MgHgSn2P4 in I-4
functional: r2SCAN+rVV10
highest AO figure of merit for longitudinal acoustic waves: 57.81 10⁻¹⁵ s³/kg
Brillouin figure (n⁷p²/ρv)_max: 780 10⁻⁹ m² s/kg
pressure coefficient of the mean refractive index: -20.67 10⁻³ per GPa
maximum stress-optic coefficient: 30.39 per TPa